First-principles data

CsMgAs (P4/nmm, tetragonal); BEEF-vdW (remark: without LO-TO splitting); top optical phonon: 279 cm⁻¹